Calculated properties

formula & space group & theory & result \\
\hline
Cs2In2(Te4O10)(TeO3)2 & P-1 & optB88-vdW & unit cell volume (Z = 1) 471.4 Å³ \\
Hg3ZnTe4 & Amm2 & BEEF-vdW & unit cell volume 578.9 Å³; number of formula units Z 2 \\
Ti6NbMoCo4 & I4/mmm & r²SCAN & unit cell volume 337.5 Å³; number of formula units Z 2 \\
α-LiNbWO6 & - & r²SCAN & unit cell volume (18 atoms) 203.4 Å³ \\
WMoC & P-3m1 & r²SCAN & unit cell volume (Z = 2) 75.04 Å³ \\
InAl3P4 & P3m1 & WC & unit cell volume 173.0 Å³; number of formula units Z 1 \\
Sr4MnO5 & Pmmm & r²SCAN & unit cell volume 314.0 Å³; number of formula units Z 2 \\
Ni & Fm-3m & LDA & unit cell volume 40.16 Å³; number of atoms in the cell 4 \\
Mg2PdGa2 & C2/m & r²SCAN & unit cell volume (20 atoms) 365.2 Å³ \\
TiTaO4 & I41md & r2SCAN+U & unit cell volume 274.3 Å³; number of atoms in the cell 24 \\
ZrNbN2 & P4/mmm & r²SCAN & unit cell volume 45.54 Å³; number of atoms in the cell 4; volume per atom 11.39 Å³ \\
SrNiF6 & R-3 & r²SCAN & unit cell volume (hexagonal axes) 321.8 Å³; number of formula units Z 3 \\
RbLiHfS3 & Cmcm & r²SCAN & unit cell volume (24 atoms) 548.4 Å³; volume per atom 22.85 Å³ \\
MnAg3 & Imma & r²SCAN & unit cell volume (16 atoms) 269.9 Å³ \\
C11b Hf2Cu & - & SevenNet-l3i5 (machine-learned potential) & unit cell volume 112.3 Å³; number of formula units Z 2 \\
ScCuGe & P-62m & r²SCAN & unit cell volume 144.9 Å³; number of formula units Z 3 \\
ZnS & P6222 & PET-OMAD-S+D3(BJ) (machine-learned potential) & unit cell volume 100.7 Å³; number of formula units Z 3 \\
KLiHfN2 & P-4m2 & PBE & unit cell volume (5 atoms) 87.62 Å³ \\
Hg2Cd3S2Te3 & Imm2 & Stillinger-Weber (force field) & unit cell volume 600.1 Å³; number of formula units Z 2 \\
MoNi4 & I4/m & r²SCAN & unit cell volume 113.3 Å³; number of atoms in the cell 10 \\
In4AlPAs4 & Imm2 & PET-OMAD-S (machine-learned potential) & unit cell volume 530.2 Å³; number of atoms in the cell 20 \\
NaLi3PdH4 & I4mm & r²SCAN & unit cell volume 187.7 Å³; number of atoms in the cell 18 \\
tetragonal zircon BiVO4 & I41/amd & r²SCAN & unit cell volume (Z = 4) 343.9 Å³; volume per atom 14.33 Å³ \\
CsGeBrI2 & P4/mmm & rev-vdW-DF2 & unit cell volume 201.4 Å³; number of atoms in the cell 5 \\